Formula  Symmetry  Functional  Curie-Weiss temperature θ_CW [K]
monoclinic AgIrF5  #15  r2SCAN meta-GGA  -8.0
MgCrBO4  Pnma  r2SCAN+U  -96
SrCuIrO6  C2  r2SCAN meta-GGA  -25
monoclinic CaTiVO5  #15  r2SCAN+U  7.0
monoclinic YMoO4  #15  r2SCAN+U  -10
LaFeWO6  Pc  r2SCAN meta-GGA  -199
CuHgPO4  C2/m  r2SCAN meta-GGA  -92